DFT results

r²SCAN gives Al2TaNbSe8 in No. 71 a calculated energy band gap of 0.00 eV.
r²SCAN gives Hf5NbN6 in No. 12 a Hf 5d electron count per atom (filled states) of 2.3, a centre of gravity of the occupied Hf 5d states with respect to the Fermi energy of -5.10 eV, a Nb 4d electron count per atom (filled states) of 3.8, a centre of gravity of the occupied Nb 4d states with respect to the Fermi energy of -3.32 eV, a N 2p electron count per atom (filled states) of 4.1 and a centre of gravity of the occupied N 2p states with respect to the Fermi energy of -6.00 eV.
r²SCAN+rVV10 with HSE06 band edges gives a F substitutional on Se (FSe) in ordered Mg0.75Zn0.25Se in No. 215 (at the defect's most favorable μ limit) (remark: further charges may be stable) a formation energy (charge +1, Fermi level at VBM) of -0.37 eV, a formation energy (charge 0, Fermi level at VBM) of 2.37 eV and a formation energy (charge -1, Fermi level at VBM) of 4.97 eV.
r²SCAN+rVV10 gives Ba3Al2Bi4 in No. 15 a m_e* of 0.33 mₑ.
r²SCAN gives BaGaThN3 in P21/m a ΔH_f of -1.09 eV/atom.
r²SCAN predicts that ScCo2NiB in No. 123 has a V_zz(B) of -0.02 ×10²¹ V/m².
r²SCAN+DMFT at 600 K with a fixed double counting predicts that L21 Co2FeAl has a magnetic-ion share of the DMFT DOS at the gap edge where that share is smaller (0 if gapless or if a wide band sets the gap) of 0.00 %.
r²SCAN with spin–orbit coupling predicts that MgSb2Se4 in No. 12 (remark: The undoped crystal's own electrons and holes change the coefficient by 10 μV/K or more up to 10¹⁸ per cm³ at 900 K, and the second set's often at heavier doping and lower temperature too. Those values hang on the gap, and on giving electrons and holes the same relaxation time. r2SCAN usually makes a gap too narrow. HSE06 gives these bands a gap of 1.21 eV) has a 600 K thermoelectric power (TEP) without doping of -335 μV K⁻¹ and a 900 K thermoelectric power (TEP) without doping of -236 μV K⁻¹.